DFT results

formula	symmetry	method	result
BaMg2PdGa intermetallic	P4/mmm, No. 123	DFT-r2SCAN	principal component of the electric field gradient at the palladium site -4.10 ×10²¹ V/m²; EFG asymmetry parameter η at the Pd site 0.00
C15H13FN2O3	P-1, No. 2	r2SCAN+rVV10	principal component of the electric field gradient at the fluorine site 27.1 ×10²¹ V/m²; EFG asymmetry parameter η at the F site 0.19
potassium scandium sulfide (KScS2)	R-3m, No. 166	DFT-r2SCAN	principal component of the electric field gradient at the potassium site -2.71 ×10²¹ V/m²; EFG asymmetry parameter η at the K site 0.00; magnitude of CQ(K) 3.94 MHz; highest-frequency K NQR line 1.97 MHz; principal component of the electric field gradient at the scandium site 0.56 ×10²¹ V/m²; EFG asymmetry parameter η at the Sc site 0.00
InNaP2O7	P2_1/c, No. 14	DFT-r2SCAN	principal component of the electric field gradient at the sodium site -0.93 ×10²¹ V/m²; EFG asymmetry parameter η at the Na site 0.37; magnitude of CQ(Na) 2.34 MHz; highest-frequency Na NQR line 1.20 MHz; principal component of the electric field gradient at the indium site 0.71 ×10²¹ V/m²; EFG asymmetry parameter η at the In site 0.80
thallium indium aluminum telluride (Tl2InAlTe4)	C2, No. 5	r2SCAN+rVV10	principal component of the electric field gradient at the indium site 5.57 ×10²¹ V/m²; EFG asymmetry parameter η at the In site 0.67; magnitude of CQ(In) 104 MHz; highest-frequency In NQR line 16.7 MHz; principal component of the electric field gradient at the aluminum site 1.32 ×10²¹ V/m²; EFG asymmetry parameter η at the Al site 0.48
YSc2Se	Cmcm	DFT-r2SCAN	principal component of the electric field gradient at the selenium site -5.14 ×10²¹ V/m²; EFG asymmetry parameter η at the Se site 0.46
rubidium lithium aluminum fluoride (Rb2LiAlF6)	R-3m, No. 166	DFT-r2SCAN	principal component of the electric field gradient at the lithium site 0.046 ×10²¹ V/m²; EFG asymmetry parameter η at the Li site 0.00; magnitude of CQ(Li) 0.045 MHz; highest-frequency Li NQR line 0.022 MHz
C3H7FeN2O2S	P-1	r2SCAN+rVV10	principal component of the electric field gradient at the iron site -4.94 ×10²¹ V/m²; EFG asymmetry parameter η at the Fe site 0.83; principal component of the electric field gradient at the sulfur site -11.2 ×10²¹ V/m²; EFG asymmetry parameter η at the S site 0.95; magnitude of CQ(S) 18.8 MHz; highest-frequency S NQR line 10.7 MHz
PbV(PO4)2	C2/m	r2SCAN+U	principal component of the electric field gradient at the lead site -16.6 ×10²¹ V/m²; EFG asymmetry parameter η at the Pb site 0.36; principal component of the electric field gradient at the vanadium site 5.59 ×10²¹ V/m²; EFG asymmetry parameter η at the V site 0.98; magnitude of CQ(V) 7.02 MHz; highest-frequency V NQR line 1.35 MHz
barium copper rhenium oxide (Ba2CuReO6)	R-3m, No. 166	DFT-r2SCAN	principal component of the electric field gradient at the copper site 5.40 ×10²¹ V/m²; EFG asymmetry parameter η at the Cu site 0.00; magnitude of CQ(Cu) 28.7 MHz; highest-frequency Cu NQR line 14.4 MHz
La2AgAl3	Fmmm	DFT-r2SCAN	principal component of the electric field gradient at the silver site 15.5 ×10²¹ V/m²; EFG asymmetry parameter η at the Ag site 0.01
SnK2As2S6	P-3, No. 147	r2SCAN+rVV10	principal component of the electric field gradient at the arsenic site -20.2 ×10²¹ V/m²; EFG asymmetry parameter η at the As site 0.00; magnitude of CQ(As) 152 MHz; highest-frequency As NQR line 75.8 MHz; principal component of the electric field gradient at the sulfur site 14.8 ×10²¹ V/m²; EFG asymmetry parameter η at the S site 0.99
magnesium mercury oxide (MgHgO2)	C2/c, No. 15	DFT-r2SCAN	principal component of the electric field gradient at the magnesium site -1.25 ×10²¹ V/m²; EFG asymmetry parameter η at the Mg site 0.98; magnitude of CQ(Mg) 6.01 MHz; highest-frequency Mg NQR line 1.60 MHz; principal component of the electric field gradient at the oxygen site 12.9 ×10²¹ V/m²; EFG asymmetry parameter η at the O site 0.05
Bi2Ni4ZrHf2Sb2	I-42m, No. 121	DFT-r2SCAN	principal component of the electric field gradient at the bismuth site 21.6 ×10²¹ V/m²; EFG asymmetry parameter η at the Bi site 0.37; magnitude of CQ(Bi) 220 MHz; highest-frequency Bi NQR line 36.3 MHz; principal component of the electric field gradient at the antimony site -7.25 ×10²¹ V/m²; EFG asymmetry parameter η at the Sb site 0.06
YAg3Al intermetallic	P2_1/m, No. 11	DFT-r2SCAN	principal component of the electric field gradient at the yttrium site -2.45 ×10²¹ V/m²; EFG asymmetry parameter η at the Y site 0.28; principal component of the electric field gradient at the aluminum site -1.05 ×10²¹ V/m²; EFG asymmetry parameter η at the Al site 0.09; magnitude of CQ(Al) 3.72 MHz; highest-frequency Al NQR line 1.11 MHz
cadmium iron iodide (CdFeI4)	I-4, No. 82	r2SCAN+U+rVV10	principal component of the electric field gradient at the cadmium site 0.28 ×10²¹ V/m²; EFG asymmetry parameter η at the Cd site 0.01; principal component of the electric field gradient at the iron site 19.6 ×10²¹ V/m²; EFG asymmetry parameter η at the Fe site 0.00; principal component of the electric field gradient at the iodine site -32.8 ×10²¹ V/m²; EFG asymmetry parameter η at the I site 0.72
NbMnAs	Pnma	DFT-r2SCAN	principal component of the electric field gradient at the niobium site -2.76 ×10²¹ V/m²; EFG asymmetry parameter η at the Nb site 0.04; magnitude of CQ(Nb) 21.3 MHz; highest-frequency Nb NQR line 3.56 MHz; principal component of the electric field gradient at the manganese site 2.73 ×10²¹ V/m²; EFG asymmetry parameter η at the Mn site 0.63
K4UTa3O12	Im-3m	r2SCAN+U	principal component of the electric field gradient at the potassium site 1.08 ×10²¹ V/m²; EFG asymmetry parameter η at the K site 0.00; magnitude of CQ(K) 1.57 MHz; highest-frequency K NQR line 0.784 MHz; principal component of the electric field gradient at the tantalum site -21.9 ×10²¹ V/m²; EFG asymmetry parameter η at the Ta site 0.00
potassium tantalum chloride (KTa2Cl11)	P-1, No. 2	r2SCAN+rVV10	principal component of the electric field gradient at the potassium site -0.55 ×10²¹ V/m²; EFG asymmetry parameter η at the K site 0.54; magnitude of CQ(K) 0.808 MHz; highest-frequency K NQR line 0.423 MHz
TmNi2Si2	I4/mmm	DFT-r2SCAN	principal component of the electric field gradient at the nickel site 0.21 ×10²¹ V/m²; EFG asymmetry parameter η at the Ni site 0.00; magnitude of CQ(Ni) 0.822 MHz; highest-frequency Ni NQR line 0.411 MHz; principal component of the electric field gradient at the silicon site 1.82 ×10²¹ V/m²; EFG asymmetry parameter η at the Si site 0.00
C16H20Mo6N6NiO22	P-1, No. 2	r2SCAN+rVV10	principal component of the electric field gradient at the nickel site -2.90 ×10²¹ V/m²; EFG asymmetry parameter η at the Ni site 0.11; magnitude of CQ(Ni) 11.4 MHz; highest-frequency Ni NQR line 5.70 MHz
LaYMg6	P-6m2	DFT-r2SCAN	principal component of the electric field gradient at the lanthanum site 4.67 ×10²¹ V/m²; EFG asymmetry parameter η at the La site 0.02; magnitude of CQ(La) 23.3 MHz; highest-frequency La NQR line 4.98 MHz; principal component of the electric field gradient at the yttrium site 2.96 ×10²¹ V/m²; EFG asymmetry parameter η at the Y site 0.01
sodium uranium zirconium selenide (Na2UZr2Se6)	C2/m, No. 12	r2SCAN+rVV10	principal component of the electric field gradient at the sodium site -0.18 ×10²¹ V/m²; EFG asymmetry parameter η at the Na site 0.40; magnitude of CQ(Na) 0.447 MHz; highest-frequency Na NQR line 0.229 MHz; principal component of the electric field gradient at the zirconium site -1.82 ×10²¹ V/m²; EFG asymmetry parameter η at the Zr site 0.12
V2MoPt	P4/mmm	DFT-r2SCAN	principal component of the electric field gradient at the vanadium site 0.97 ×10²¹ V/m²; EFG asymmetry parameter η at the V site 0.00; magnitude of CQ(V) 1.22 MHz; highest-frequency V NQR line 0.261 MHz; principal component of the electric field gradient at the molybdenum site 6.10 ×10²¹ V/m²; EFG asymmetry parameter η at the Mo site 0.00
iron platinum germanide (Fe2PtGe)	P4/mmm, No. 123	DFT-r2SCAN	principal component of the electric field gradient at the iron site -5.24 ×10²¹ V/m²; EFG asymmetry parameter η at the Fe site 0.70; principal component of the electric field gradient at the germanium site 0.05 ×10²¹ V/m²; EFG asymmetry parameter η at the Ge site 0.00
Fr2Np3O14Te2	P-1, No. 2	r2SCAN+U	principal component of the electric field gradient at the francium site -15.2 ×10²¹ V/m²; EFG asymmetry parameter η at the Fr site 0.66; principal component of the electric field gradient at the tellurium site -46.2 ×10²¹ V/m²; EFG asymmetry parameter η at the Te site 0.20
Na2YPaS4	P2/m	DFT-r2SCAN	principal component of the electric field gradient at the yttrium site 0.99 ×10²¹ V/m²; EFG asymmetry parameter η at the Y site 0.27
Mg2Ag2Al intermetallic	Immm, No. 71	DFT-r2SCAN	principal component of the electric field gradient at the aluminum site 3.81 ×10²¹ V/m²; EFG asymmetry parameter η at the Al site 0.48; magnitude of CQ(Al) 13.5 MHz; highest-frequency Al NQR line 3.89 MHz
strontium hydroxide chloride	P6_3mc, No. 186	DFT-r2SCAN	principal component of the electric field gradient at the chlorine site 1.23 ×10²¹ V/m²; EFG asymmetry parameter η at the Cl site 0.00; magnitude of CQ(Cl) 2.42 MHz; highest-frequency Cl NQR line 1.21 MHz
Sc3Pd2In3 intermetallic	P-62m, No. 189	DFT-r2SCAN	principal component of the electric field gradient at the scandium site 2.60 ×10²¹ V/m²; EFG asymmetry parameter η at the Sc site 0.32; magnitude of CQ(Sc) 13.8 MHz; highest-frequency Sc NQR line 2.93 MHz; principal component of the electric field gradient at the palladium site 9.06 ×10²¹ V/m²; EFG asymmetry parameter η at the Pd site 0.00
CsPbFe2Cl8	P-1	r2SCAN+U+rVV10	principal component of the electric field gradient at the iron site 8.22 ×10²¹ V/m²; EFG asymmetry parameter η at the Fe site 0.35
titanium molybdenum boride (TiMoB2)	Pmc2_1, No. 26	DFT-r2SCAN	principal component of the electric field gradient at the titanium site 1.12 ×10²¹ V/m²; EFG asymmetry parameter η at the Ti site 0.11; magnitude of CQ(Ti) 6.69 MHz; highest-frequency Ti NQR line 1.43 MHz; principal component of the electric field gradient at the molybdenum site 3.28 ×10²¹ V/m²; EFG asymmetry parameter η at the Mo site 0.03